Simulation summary

Cd₈S₇Se (P3m1) | DFT-LDA | cell volume: 386.0 Å³ | number of formula units Z: 1
C₂Cs₂MgO₆ (R-3m) | optB88-vdW (remark: doubtful: it relaxed to a cell whose proportions differ from the given one's by over 8%) | cell volume (hexagonal axes): 495.7 Å³ | number of atoms in the cell: 33